We ran r2SCAN+U on cubic KMn2F6 (space group Fm-3m, no. 225) and found that its theoretical density is 3.37 g/cm3, its ΔE vs. competing phases is 20 meV atom⁻¹ and its N(EF) is 0.15 per eV per atom.
We ran PBEsol on LiCa2AsO (space group P4/mmm) and found that its Debye temperature from elastic constants is 506.9 K.
When a neutral vacant Si site in hexagonal LaRu3Si2 (space group P6/mmm, no. 191) (Si-rich) is calculated with r²SCAN, the E_f (unrelaxed) is 3.91 eV and the Δμ_tot is 0.0 Bohr magnetons.
When tetragonal CaAg2TiS4 (space group I-42m, no. 121) is calculated with r²SCAN (remark: signs depend on the cell's orientation), the SHG coefficient d14 is -42.4 pm/V.
When tetragonal Bi2CmO4At (space group P4/mmm, no. 123) is calculated with r²SCAN, the hole effective mass mh* in the (001) plane is 1.0 m0.
When rhombohedral As2Se2S (space group R-3m, no. 166) is calculated with HSE06 with spin–orbit coupling, the undoped Seebeck coefficient at 600 K is -199 μV K⁻¹ and the undoped Seebeck coefficient at 900 K is -116 μV K⁻¹.
When cubic Ba8Zr3Sb4O24 (space group Pm-3m, no. 221) is calculated with r²SCAN, the shear modulus G is 88 GPa and the Young's modulus is 217 GPa.
When F hopping between interstitial positions in bulk 2H-moly disulfide (q = -1) is calculated with CCSD(T) embedded in RPA+ (remark: r2SCAN's barrier changed by -0.11 eV from the smaller supercell to the larger, so it may not be converged in the cell's size; The program warned of gap_may_close; this method missed its lab check), the E_mig (within the (0 0 1) plane) is 1.15 eV.
We ran r²SCAN on the (100) orthorhombic NaAuIn2 surface (space group Cmcm, no. 63) (NaAuIn2 termination above NaAuIn2) and found that its γ_surf is 0.69 J/m2.
When trigonal CaLaNi2P2 (space group P-3m1, no. 164) is calculated with r²SCAN, the σ_abs/V for a small spherical nanoparticle in water at λ = 400–700 nm is 21 μm²/μm³ and the σ_abs/V for a small spherical nanoparticle in water at λ = 700–1350 nm is 9.3 μm²/μm³.
When Eu2O3 (space group C2/m) is calculated with r²SCAN, the calculated band gap Eg is 0.08 eV. When Eu2O3 (B-form, C2/m) is measured, the optical gap is 4.9 eV (film, 298 K, UV absorption edge).
When Tl2H2I3Br (space group Fmm2) (+1% biaxial strain in the (001) plane, other dimensions held) is calculated with LDA, the ΔE vs. the undeformed cell is 0.661 meV atom⁻¹ and the average of the two in-plane principal stresses (tension taken as positive) is 0.454 GPa.